Computed values

## Ti2Ni3Cu intermetallic (space group P-3m1)
DFT-PBEsol results
conventional cell volume: 73.33 Å³
number of formula units Z: 1

## lanthanum iridium lead boride (La2Ir9Pb2B4) (space group P6/mmm)
DFT-r2SCAN results
unit cell volume: 289.3 Å³
number of atoms in the cell: 17

## BiSb3Te3 (space group R3m)
r2SCAN+rVV10 results
cell volume V (hexagonal axes, Z = 3): 690.9 Å³

## V4CoPt5 (space group Pmmm)
DFT-r2SCAN results
volume of the unit cell (10 atoms): 140.6 Å³

## GaIn5P3As3 (space group P3m1)
DFT-r2SCAN results
unit cell volume (Z = 1): 313.6 Å³
volume per atom: 26.14 Å³

## calcium magnesium titanium oxide (CaMgTi2O6) (space group Imm2)
DFT-PBEsol results
unit cell volume: 211.9 Å³
number of formula units Z: 2

## scandium indium nitride (Sc6InN7) (space group I4/mmm)
DFT-PBEsol results
cell volume (28 atoms): 318.1 Å³
volume per atom: 11.36 Å³

## Ga4AlAs3Sb2 (space group R3m)
DFT-PBEsol results
unit cell volume (hexagonal axes): 754.8 Å³
number of formula units Z: 3

## glaserite-type K3LuV2O8
PET-MAD-S 1.6+D3(BJ) (machine-learned potential) results
unit cell volume (14 atoms): 218.2 Å³

## AlBN2 (space group R3m)
PET-OMat-S (machine-learned potential) results
volume of the conventional unit cell (hexagonal axes, 24 atoms): 198.8 Å³

## Sc4AsTe2Se2 (space group C2/m)
BEEF-vdW results
unit-cell volume: 452.6 Å³
number of atoms in the cell: 18

## lithium cerium hafnium selenide (Li2CeHfSe4) (space group P2/m)
DFT-r2SCAN results
unit cell volume: 180.1 Å³
number of atoms in the cell: 8